InTaCl8 (P2) by DFT-LDA (remark: doubtful: it relaxed to a cell whose proportions differ from the given one's by over 8%) -> unit cell volume 245.8 Å³, number of formula units Z 1